According to DFT-r2SCAN, orthorhombic RuSi (Pnma, No. 62) has an interband ε2 (3 eV) of 17 and an interband ε2 (5 eV) of 8.5.

At the Boltzmann equation in r²SCAN level, kyawthuite (BiSbO4) (C2/c, No. 15) shows a share of the lattice thermal conductivity that is tunnelling between modes at 300 K by the Boltzmann equation in r2SCAN of 3.39 %, a ratio of the best direction's lattice thermal conductivity to the worst's at 300 K by the Boltzmann equation in r2SCAN of 1.74, a lattice thermal conductivity in its worst direction at 300 K by the Boltzmann equation in r2SCAN of 6.19 W/(m K), a mean width of the phonons, as a share of their frequency, at 300 K by the Boltzmann equation in r2SCAN of 1.43 % and a mean lattice thermal conductivity in r2SCAN at 300 K of 8.02 W/(m K).

According to phonons at Γ and the response to a field (r²SCAN), hexagonal Ca3(BO3)P (P63/mmc, No. 194) has a static permittivity, as AMSET was given it of 13.3 and a polar phonon's effective energy of 47 meV.

According to DFT-r2SCAN, orthorhombic Pd5Cu2In2(191) (Cmmm, No. 65) has a work function of 4.7 eV.

At the DFT-r2SCAN level, tetragonal TbMn2Si2 (I4/mmm, No. 139) shows a volume of 17 Å³ per atom.

According to PET-MAD-S 1.6+D3(BJ) (machine-learned potential), monoclinic Cu2CdSiSSe3 (Cm, No. 8) ([100] axis strained uniaxially by +1.6%) (remark: without LO-TO splitting) has a top optical phonon of 449 cm⁻¹.

At the DFT-HSE06 level, the Ge–H complex (Ge_Y–H_i) in bixbyite Y2O3 (remark: some electrons of Ge_Y–H_i(-4) may be the host's own) shows a net spin moment (charge -4) of 0 μB.

According to HSE06 + spin-orbit coupling, electrons in C5H8LiNO4 (P1) (remark: The electrons are so heavy that they may hop rather than move in bands, which the calculation assumes) has a Seebeck coefficient at 600 K (doping 1e+18 per cm³) of -750 μV/K, a Seebeck coefficient at 600 K (doping 1e+19 per cm³) of -552 μV/K, a Seebeck coefficient at 600 K (doping 1e+20 per cm³) of -353 μV/K and a Seebeck coefficient at 600 K (doping 1e+21 per cm³) of -156 μV/K.